DFT results

ScNi$_{4}$Al [F$\bar{4}$3m] / r²SCAN / unit cell volume (24 atoms): 301.4 Å³
SrCaNCl [P6$_{3}$mc] / GGA-PBEsol / unit cell volume (8 atoms): 163.1 Å³
cuprous aluminum tetrachloride (CuAlCl$_{4}$) [Pc] / r2SCAN+rVV10 / unit cell volume: 280.7 Å³ / number of formula units Z: 2
cubic titanium dioxide [Fm$\bar{3}$m] / MACE-MPA-0 (machine-learned potential) / unit cell volume: 112.8 Å³ / number of formula units Z: 4